DFT results

Calculations on La2MnZnC (lanthanum manganese zinc carbide) in P4/mmm with DFT-r2SCAN yield an absorption of a small sphere in water (400 to 700 nm) of 22 μm²/μm³ and an absorption of a small sphere in water (700 to 1350 nm) of 6.2 μm²/μm³.
Calculations on the Cu-Au-Al compound CuAuAl2 in Pmm2 with DFT-r2SCAN yield an absorption of a small sphere in water (400 to 700 nm) of 11 μm²/μm³ and an absorption of a small sphere in water (700 to 1350 nm) of 2.8 μm²/μm³.
Calculations on Cr2CoB2 (chromium cobalt boride) in Cmmm with DFT-r2SCAN yield an absorption of a small sphere in water (400 to 700 nm) of 11 μm²/μm³ and an absorption of a small sphere in water (700 to 1350 nm) of 4.4 μm²/μm³.
With DFT-r2SCAN, we obtain for MgNi3Ge2 (magnesium nickel germanide) in P63/mmc an absorption of a small sphere in water (400 to 700 nm) of 20 μm²/μm³ and an absorption of a small sphere in water (700 to 1350 nm) of 6.1 μm²/μm³.
With r2SCAN+rVV10, we obtain for In5Bi3 in I4/mcm an absorption of a small sphere in water (400 to 700 nm) of 6.8 μm²/μm³ and an absorption of a small sphere in water (700 to 1350 nm) of 1.6 μm²/μm³.
Calculations on the Ba-Ag-In compound BaAg4In4 in P42/nmc with DFT-r2SCAN yield an absorption of a small sphere in water (400 to 700 nm) of 16 μm²/μm³ and an absorption of a small sphere in water (700 to 1350 nm) of 4.2 μm²/μm³.
Calculations on Mg2VRh3 in Cmmm with DFT-r2SCAN yield an absorption of a small sphere in water (400 to 700 nm) of 8.9 μm²/μm³ and an absorption of a small sphere in water (700 to 1350 nm) of 3.9 μm²/μm³.
Calculations on Y2WRu5B2 (yttrium tungsten ruthenium boride) in P4/mbm with DFT-r2SCAN yield an absorption of a small sphere in water (400 to 700 nm) of 8.5 μm²/μm³ and an absorption of a small sphere in water (700 to 1350 nm) of 4.0 μm²/μm³.
Calculations on the La-Y-In compound La2YIn in I4/mmm with DFT-r2SCAN yield an absorption of a small sphere in water (400 to 700 nm) of 16 μm²/μm³ and an absorption of a small sphere in water (700 to 1350 nm) of 4.6 μm²/μm³.
Calculations on the Sr-Zn compound Sr3Zn11 in Immm with DFT-r2SCAN yield an absorption of a small sphere in water (400 to 700 nm) of 16 μm²/μm³ and an absorption of a small sphere in water (700 to 1350 nm) of 3.6 μm²/μm³.
With DFT-r2SCAN, we obtain for ZnNb6S8 (zinc niobium sulfide) in P-3 an absorption of a small sphere in water (400 to 700 nm) of 13 μm²/μm³ and an absorption of a small sphere in water (700 to 1350 nm) of 4.3 μm²/μm³.
With DFT-r2SCAN, we obtain for the Nb-Pt-Zn compound NbPt5Zn4 in P4/mmm an absorption of a small sphere in water (400 to 700 nm) of 18 μm²/μm³ and an absorption of a small sphere in water (700 to 1350 nm) of 4.2 μm²/μm³.
Calculations on Au5In2Ge2 (gold indium germanide) in C2/m with DFT-r2SCAN yield an absorption of a small sphere in water (400 to 700 nm) of 13 μm²/μm³ and an absorption of a small sphere in water (700 to 1350 nm) of 3.2 μm²/μm³.
Calculations on the Mn-Pt-Ga compound MnPt6Ga in P4/mmm with DFT-r2SCAN yield an absorption of a small sphere in water (400 to 700 nm) of 11 μm²/μm³ and an absorption of a small sphere in water (700 to 1350 nm) of 4.6 μm²/μm³.
Calculations on the Hf-Zn-Al compound HfZnAl in P63/mmc with DFT-r2SCAN yield an absorption of a small sphere in water (400 to 700 nm) of 12 μm²/μm³ and an absorption of a small sphere in water (700 to 1350 nm) of 5.5 μm²/μm³.
With r2SCAN+rVV10, we obtain for Laves phase Bi2Cs in Fd-3m an absorption of a small sphere in water (400 to 700 nm) of 62 μm²/μm³ and an absorption of a small sphere in water (700 to 1350 nm) of 1.6 μm²/μm³.